Computed values

DFT (r2SCAN) predicts that a random alloy of Zn0.733Pd0.267S in F-43m, cubic has an average first-neighbour Zn–S interatomic distance of 2.33 angstrom and an average first-neighbour Pd–S interatomic distance of 2.39 angstrom.
DFT (r2SCAN) predicts that a random alloy of Y0.5Bi1.5Ir2O7 in Fd-3m, cubic has an average first-neighbour Y–O interatomic distance of 2.39 angstrom and an average first-neighbour Bi–O interatomic distance of 2.45 angstrom.
r2SCAN+rVV10 predicts that a random alloy of ZnTe0.489Se0.511 in F-43m, cubic has an average first-neighbour Zn–Te interatomic distance of 2.61 angstrom and an average first-neighbour Zn–Se interatomic distance of 2.47 angstrom.
r2SCAN+rVV10 gives a random alloy of CdS0.364Se0.636 in P6_3mc, hexagonal an average first-neighbour Cd–S interatomic distance of 2.54 angstrom and an average first-neighbour Cd–Se interatomic distance of 2.64 angstrom.